First-principles data

formula, space group, functional, remark, result
RbBePO4 (rubidium beryllium phosphate), "P6_3, #173", r²SCAN+rVV10, -, net magnetic moment 0.00 μB per formula unit
Tm6FeBi2, P-62m, r²SCAN, 4f moments left out, total spin moment per formula unit 0.73 μB